Computed values

[DFT-r2SCAN] Hf4RhAl [I422]: enthalpy of formation = -0.43 eV/atom
[PET-OMat-S (machine-learned potential)] AgHg₂AlTe₄ [I4̄2m, tetragonal]: enthalpy of formation = -0.26 eV/atom
[DFT-r2SCAN] Sc₂CS [R3̄m, rhombohedral]: enthalpy of formation = -1.55 eV/atom
[DFT-r2SCAN] ScBeSi [P63/mmc]: enthalpy of formation = -0.63 eV/atom
[MACE-MPA-0 (machine-learned potential)] MoP₂ [C2/m, monoclinic]: enthalpy of formation = -0.47 eV/atom
[DFT-r2SCAN] Sr₃Ca₂Pt₄Zn₂P₆ [P3̄m1, trigonal]: enthalpy of formation = -1.13 eV/atom
[RPA@r2SCAN] NaScAsH [P6₃mc, hexagonal] (remark: doubtful: it includes the strain energy of another functional's geometry): enthalpy of formation = -0.64 eV/atom
[r2SCAN+rVV10] FeCo₄Sn₅ [P4/mmm, tetragonal] (remark: doubtful: it includes the strain energy of another functional's geometry): enthalpy of formation = 0.26 eV/atom
[DFT-r2SCAN] MgNiPdSb [P4/nmm, tetragonal]: enthalpy of formation = -0.39 eV/atom
[PET-MAD-S 1.6 (machine-learned potential)] In₆PSb₅ [C222, orthorhombic]: enthalpy of formation = -0.24 eV/atom
[DFT-r2SCAN] In5GaN6 [P31m] (remark: doubtful: two programs disagree under PBEsol): enthalpy of formation = -0.18 eV/atom
[DFT-r2SCAN] ZnPtIrO6 [P-31c]: enthalpy of formation = -0.81 eV/atom